Simulation summary

tungsten disulfide (P-6m2, hexagonal); HSE06 + spin-orbit coupling; conductivity-to-relaxation-time ratio (undoped, a direction, 900 K): 0.00055 ×10¹⁸ per Ω m s
Ba5Au2O8 (I4/mmm, tetragonal); r2SCAN + spin-orbit coupling; undoped electrical conductivity over relaxation time at 900 K: 0.00025 ×10¹⁸ per Ω m s
Bi3ScS6 (P2_1/m, monoclinic); HSE06 + spin-orbit coupling; undoped electrical conductivity over relaxation time at 600 K: 0.00013 ×10¹⁸ per Ω m s; undoped electrical conductivity over relaxation time at 900 K: 0.0069 ×10¹⁸ per Ω m s